Calculated properties

terbium dialuminide (TbAl₂) (P6/mmm)
functional: r2SCAN
density ρ: 5.61 g/cm^3
decomposition energy ΔEd (compound minus competing phases): 35 meV atom⁻¹
D(EF): 0.38 per eV per atom
expt.: TbAl2 (Fd-3m): density = 5.807 g/cm³ (X-ray density)

hexavanadium tridecaoxide (V₆O₁₃) (C2/m)
functional: r2SCAN
density ρ: 3.95 g/cm^3
decomposition energy ΔEd (compound minus competing phases): -11 meV atom⁻¹
E_coh: 6.01 eV atom⁻¹
D(EF): 0.23 per eV per atom
expt.: density = 3.9 g/cm³ (monoclinic)